Calculated properties

## Mo2IrZn (space group P4/mmm)
HSE results
lowest zone-centre optic mode frequency (negative when imaginary): 38.29 cm-1

## triclinic TiSe₂Cl₂ (space group P1̄, #2)
HSE06+D3 results
lowest zone-centre optic mode frequency (negative when imaginary): 68.60 cm-1

## tetragonal In₂GaPSb₂ (space group I4̄m2, #119)
LDA results
lowest zone-centre optic mode frequency (negative when imaginary): 44.01 cm-1

## MgY2Rh2 (space group Immm), at 1.5 GPa
HSE results
lowest zone-centre optic mode frequency (negative when imaginary): 99.73 cm-1

## cubic TiFe₂Sn (space group Fm3̄m, #225), with the lattice vectors of TiRu₂Sn
SevenNet-l3i5 (machine-learned potential) results
lowest zone-centre optic mode frequency (negative when imaginary): -83.52 cm-1

## LaV6Sn6 (space group P6/mmm)
GGA-PBEsol results
lowest zone-centre optic mode frequency (negative when imaginary): 68.73 cm-1

## tetragonal ordered Ga₀.₄Al₀.₆As (space group I4̄m2, #119)
PET-OMat-S+D3(BJ) (machine-learned potential) results
lowest zone-centre optic mode frequency (negative when imaginary): 63.85 cm-1

## Cs2NaRhF6 (space group Fm-3m)
r²SCAN results
lowest zone-centre optic mode frequency (negative when imaginary): 77.00 cm-1
mean electronic dielectric constant ε∞: 2.484
directionally averaged long-wavelength refractive index: 1.576
birefringence Δn (ne − no): 0.000